{"compound": "K2S(110)/AlAsO4(01-12) stack, lattice match 2", "method": "r2SCAN+rVV10", "interface separation energy [J/m²]": 1.12, "shortest nearest-neighbor distance across the interface [Å]": 2.18, "interfacial dipole shift [eV]": -3.94}